Within r²SCAN, tetragonal LaIr2Si2 in I4/mmm, tetragonal is found to have a net magnetic moment of 0.00 μB per formula unit.
Within GGA-PBEsol, Mg2MnSe3 in Imm2 (remark: other calculations of this phase find no net moment) is found to have a net magnetic moment of 5.00 μB per formula unit.